KTlCu2Br3Cl (P1, No. 1)
functional: r²SCAN
average distance between each Br atom and its closest neighbour: 2.261 angstrom